Crystal, Space group, Case, Functional, Remark, Result
Cs2UO2F4, C2/m, -, r²SCAN, -, electron density of states mass 36 m_e; effective density of conduction states at 300 K 5.4e+21 per cm³; distance to the next conduction band 0.32 eV; hole mass 18 m_e; hole density of states mass 13 m_e; effective density of valence states at 300 K 1.2e+21 per cm³
Er2Ni2Al, Immm, -, r²SCAN, -, shear modulus 41.2 GPa; Young's modulus 109 GPa; Poisson ratio 0.32; density 8.84 g/cm³; hydrostatic bulk modulus 102 GPa; universal anisotropy index 0.60
Ba2ZnF6, P-3m1, -1.5% uniaxial strain along [0001], GGA-PBEsol, -, lowest optical phonon at the zone centre (negative if imaginary) -72.06 cm⁻¹; mean electronic relative permittivity 2.778; long-wavelength refractive index (mean over directions) 1.667; birefringence (extraordinary less ordinary index) 0.000
CoBO3, R-3c, Al_B center, r²SCAN with HSE06 band edges, -, transition level above valence band (+1/0) 1.35 eV; transition level below conduction band (+1/0) 1.91 eV; transition level above valence band (0/-1) 2.05 eV; transition level below conduction band (0/-1) 1.22 eV
hexagonal ZrO, P-62m, -, r²SCAN, -, permittivity at 633 nm (ε1) 25; permittivity at 633 nm (ε2) 20
Ag10Tc(PO4)4F, I-4, -, r²SCAN, the magnetic order is undecided, magnetic moment 0.12 μB/atom
CoNiSi4, P4/mmm, -, r²SCAN, -, highest mode slope 4.0 cm-1/GPa; highest mode Gruneisen parameter 1.71; least Gruneisen parameter of modes from 50 cm-1 1.46; bulk modulus 188 GPa
KMgCrBr6, P-31c, -, r²SCAN + spin-orbit coupling, -, spin magnetisation 0.13 T
PtSiS3, C2/m, -, EV93, doubtful, hole mass (harmonic mean over directions) 4.287 m_e
Cd4Te3S, Pmm2, -, r²SCAN, -, Frohlich coupling (hole) 0.76; Frohlich coupling (electron) 0.34
Mn3O2(BO3), Pbam, -, HSE, -, computed least direct gap 1.83 eV
YSc2N3, P-3m1, -, r²SCAN + spin-orbit coupling, "The undoped crystal's own electrons and holes change the coefficient by 10 μV/K or more up to 10¹⁹ per cm³ at 600 K and up to 10²⁰ at 900 K, and the second set's often at heavier doping and lower temperature too. Those values, of which some even have their sign reversed, hang on the gap, and on giving electrons and holes the same relaxation time. r2SCAN usually makes a gap too narrow. HSE06 gives these bands a gap of 0.90 eV", undoped conductivity over relaxation time (300 K) 0.0026 ×10¹⁸ per Ω m s; undoped conductivity over relaxation time (600 K) 0.25 ×10¹⁸ per Ω m s; undoped conductivity over relaxation time (900 K) 1.5 ×10¹⁸ per Ω m s
Lu2CoGe2, C2/m, -, r²SCAN, -, formation energy -0.73 eV/atom
K2ScV3F12, R-3m, -, HSE, -, sizes of the largest moments within atomic spheres (V) 2.02 μB
TaRu2Pd, P4/mmm, -, r²SCAN, -, interband ε2 (0.5 eV) 59; interband ε2 (0.75 eV) 39; interband ε2 (1 eV) 37; interband ε2 (1.25 eV) 27; interband ε2 (1.5 eV) 29; interband ε2 (2 eV) 40
ordered CdTe0.5S0.5, I-42d, -, r²SCAN+rVV10 shifted to the HSE06 gap, -, computed onset above band gap 0.12 eV; onset of direct absorption at 10 per μm 2.99 eV; direct absorption at 589 nm 4.4 per μm; efficiency of an ideal solar cell 0.5 μm thick by direct absorption 26.4 %
SnS2/MoSeS vdW heterojunction, -, -, r²SCAN+rVV10 with HSE06 band edges, -, electron barrier from the lower sheet into the upper -0.552 eV
Zn2SiO4 phase II, -, Al_Si center, r²SCAN with HSE06 band edges, further charges may be stable, zero phonon line (electron capture at charge 0) 3.09 eV; relaxation energy (electron capture at charge 0) 1.05 eV; mean phonon energy (electron capture at charge 0) 59 meV; lower bound on the Huang Rhys factor (electron capture at charge 0) 17.7; classical barrier to nonradiative capture (electron capture at charge 0) 0.99 eV; emission peak if radiative (electron capture at charge 0) 2.04 eV
Y5In2Ge2, Cmce, -, r²SCAN, -, formation energy -0.75 eV/atom
PbHgSSe, P3m1, -, HSEsol, -, computed smallest direct gap 1.505 eV
Ba2Mg4ZnIn3, P-4m2, -, r²SCAN, -, "electrons per atom (filled shells, In 5p) 3.5; band centre from the Fermi level (filled shells, In 5p) -1.41 eV"
B6P(10-11) (R-3m) covered by Mo2C(010) (Pbcn), -, -, r²SCAN+rVV10, -, shortest distance across 1.63 Å; interface dipole -1.36 eV
CrMnFeSi, F-43m, -, r²SCAN, -, magnetisation 0.27 T; spin polarisation at Fermi level 100 %
LaAgOS, P4bm, -, r²SCAN, -, vibrational free energy (50 K) 35 meV/atom; vibrational free energy (100 K) 31 meV/atom; vibrational free energy (200 K) 11 meV/atom; vibrational free energy (298 K) -20 meV/atom; vibrational free energy (600 K) -154 meV/atom; vibrational free energy (1000 K) -391 meV/atom
SrLa4Sb5, Immm, -, r²SCAN+rVV10, -, reflectance (450 nm) 34 %; reflectance (550 nm) 29 %; reflectance (633 nm) 30 %; reflectance (650 nm) 30 %
MgCd3S4, P-43m, "interstitial Cd, in the growth that favours it most", r²SCAN+rVV10 with HSE06 band edges, further charges may be stable, formation energy with Fermi level at valence band top (charge +1) 0.84 eV; formation energy with Fermi level at valence band top (charge 0) 3.11 eV
InTi4N3, P6_3/mmc, -, r²SCAN, -, plasma frequency 1.73 eV; rms Fermi velocity 2.50 ×10⁵ m/s; resistivity times mean free path 45.7 ×10⁻¹⁶ Ω m²; lowest plasma frequency 1.64 eV; highest plasma frequency 1.90 eV; resistivity times mean free path along best axis 37.3 ×10⁻¹⁶ Ω m²
BaCuScTe2Se, Cmcm, "Va_Se center, Δμ at the growth limit of lowest defect ΔH_f", r²SCAN+rVV10 with HSE06 band edges, further charges may be stable, formation energy with Fermi level in mid gap 2.47 eV
α-quartz SiO2, -, S_O-Na_i, HSE, -, binding energy (positive if they attract) (S_O(0) + Na_i(0) → S_O–Na_i(0)) 0.48 eV
K2Mg2Cd15, R-3m, -, r²SCAN, -, magnetic moment 0.00 μB/atom
Tl2Se5, C2/m, -, r²SCAN+rVV10, -, electron mass (at 10° from a) 0.13 m_e; electron mass (at 10° from the normal to the ab plane) 0.23 m_e; electron mass (along b) 0.27 m_e
Y2NbMnSi2, P-4m2, -, r²SCAN, -, mean Bader basin volume (Y) 17.2 Å³; mean Bader basin volume (Nb) 17.1 Å³; mean Bader basin volume (Mn) 14.8 Å³; mean Bader basin volume (Si) 27.1 Å³